According to r²SCAN with spin–orbit coupling, electron transport in cristobalite-like GeSe₂ (I4̄2d) has a largest ratio of power factor to scattering time at 300 K of 6.6 ×10¹⁰ W/(m K² s), a largest ratio of power factor to scattering time at 600 K of 20 ×10¹⁰ W/(m K² s) and a largest ratio of power factor to scattering time at 900 K of 40 ×10¹⁰ W/(m K² s).

According to r²SCAN with spin–orbit coupling, Ba₂MgP₂ (Ibam) (remark: The undoped crystal's own electrons and holes change the coefficient by 10 μV/K or more up to 10¹⁸ per cm³ at 900 K, and the second set's often at heavier doping and lower temperature too. Those values hang on the gap, and on giving electrons and holes the same relaxation time. r2SCAN usually makes a gap too narrow. HSE06 gives these bands a gap of 1.27 eV) has an intrinsic carrier concentration n_i at T = 600 K of 4.5e+15 cm^-3 and an intrinsic carrier concentration n_i at T = 900 K of 2.2e+17 cm^-3.

At the DFT-HSE06 level, Cu₂GaAl₂ (P3̄m1) shows a mean atomic volume of 14.9 Å^3/atom.

At the r²SCAN with HSE06 band edges level, O-site N in Fr₃Lu(PO₄)₂ (P3̄m1) (site 6i at 0.19 0.81 0.64) shows an E(+/0) - E_VBM of 1.51 eV, an E_CBM - E(+/0) of 4.58 eV, an E(0/−) - E_VBM of 2.77 eV and an E_CBM - E(0/−) of 3.31 eV.

At the DFT-r2SCAN level, VNi₂B₄ (Immm) shows an imaginary dielectric function ε_2 (interband only) at 3 eV of 13 and an imaginary dielectric function ε_2 (interband only) at 5 eV of 9.9.

According to r²SCAN+rVV10, C₄H₃BrN₂O (P2₁/c) has an average Bader volume per C atom of 8.0 Å3, an average Bader volume per H atom of 4.5 Å3, an average Bader volume per O atom of 18.3 Å3, an average Bader volume per N atom of 13.4 Å3 and an average Bader volume per Br atom of 32.8 Å3.

According to r²SCAN+rVV10, BaGe2As2 (P42mc) has a zz component of the As electric-field-gradient tensor in its principal axis system of -21.0 ×10²¹ V/m², a η of the EFG at As of 0.49, an As NQCC (absolute value) of 158 MHz and a position of the highest-frequency peak in the arsenic NQR spectrum of 81.9 MHz.

At the DFT-r2SCAN level, KLiPuO3 (P21/m) shows a distance between the nearest lithium and oxygen atoms of 1.89 Å, a distance between the nearest plutonium and oxygen atoms of 2.13 Å and a distance between the nearest potassium and oxygen atoms of 2.81 Å.